First-principles data

Calculations on Sb(SeO3)2 (R3) with r2SCAN+rVV10 yield a Fermi-level DOS including spin-orbit effects of 0.24 per eV per atom. Calculations on Hf<sub>4</sub>Zr (I4/m) with SevenNet-l3i5 (machine-learned potential) yield a frequency of the lowest Γ-point optical mode (negative values denote imaginary frequencies) of 68.37 cm^-1. Calculations on SrMg<sub>2</sub> Laves phase with DFT-r2SCAN yield a bulk modulus B of 27 GPa. With r2SCAN+SOC, we obtain for holes in MgIn2O4 (P4122) a Seebeck coefficient S at T = 900 K and doping concentration 1e+18 cm⁻³ of 866 uV/K, a Seebeck coefficient S at T = 900 K and doping concentration 1e+19 cm⁻³ of 668 uV/K, a Seebeck coefficient S at T = 900 K and doping concentration 1e+20 cm⁻³ of 470 uV/K and a Seebeck coefficient S at T = 900 K and doping concentration 1e+21 cm⁻³ of 272 uV/K. With DFT-r2SCAN, we obtain for SrGe4O9 (P321) an ordinary refractive index of 1.792 and a n (E ∥ c) of 1.790. Calculations on the (10-14) calcite-type AlBO<sub>3</sub> surface (R-3c) (O termination above AlBO, from the bulk band edges) with DFT-HSE06 yield a surface EA of 1.25 eV. Calculations on Gd2MgHfO6 (P21/c) with DFT-r2SCAN yield a D<sub>calc</sub> of 8.24 g cm⁻³, a ΔE vs. competing phases of 16 meV/atom and an energy of cohesion of 6.92 eV/atom. With DFT-r2SCAN, we obtain for VB<sub>3</sub> (Amm2) a real permittivity ε′ at 633 nm of -0.96 and an imaginary part of the dielectric function at 633 nm of 18. Calculations on In<sub>2</sub>NAs (P3m1) with GAM yield a volume per atom of 23.2 Å3/atom. Calculations on V<sub>5</sub>Al<sub>2</sub>C<sub>3</sub> (R-3m) with rVV10+SOC (remark: doubtful: it includes the strain energy of another functional's geometry) yield a formation energy from the elements of -0.51 eV/atom. Calculations on La<sub>6</sub>AgAu<sub>5</sub> (Immm) with DFT-r2SCAN yield a d<sub>NN</sub>(La–Au) of 3.16 angstrom and a d<sub>NN</sub>(La–Ag) of 3.29 angstrom. With r2SCAN+U+rVV10 shifted to the HSE06 gap, we obtain for CsMo<sub>3</sub>Br<sub>3</sub>Cl<sub>4</sub> (P-31c) a refractive index in the long-wavelength limit of 2.21, a high-frequency dielectric constant ε<sub>∞</sub> of 4.87, a n at 589 nm of 2.33, a long-wavelength birefringence of 0.025, a Δn(589 nm) of 0.031 and a reciprocal dispersive power of 13. Calculations on SrCaMgPAs (Cmc2<sub>1</sub>) with DFT-HSE06 yield a calculated minimum direct band gap of 2.049 eV. Calculations on Li on Ca's site in SrCa3O4 (Pm-3m) (in the growth that favours it most) with r2SCAN with HSE06 band edges (remark: further charges may be stable) yield an E<sub>form</sub> at the VBM (q = +1) of 1.89 eV, an E<sub>form</sub> at the VBM (q = 0) of 1.55 eV and an E<sub>form</sub> at the VBM (q = -1) of 2.33 eV. With r2SCAN+rVV10, we obtain for MoTeSe (R3m) (at 300 K) an a-axis lattice thermal conductivity of a single 100 nm grain of 15 W/m-K, a lattice contribution to the thermal conductivity along b within one grain of size 100 nm of 15 W/m-K and a lattice contribution to the thermal conductivity along c within one grain of size 100 nm of 0.89 W/m-K. Calculations on ScAsO<sub>4</sub> (Cmcm) with DFT-r2SCAN yield a shear modulus of 52 GPa and a Young modulus of 131 GPa.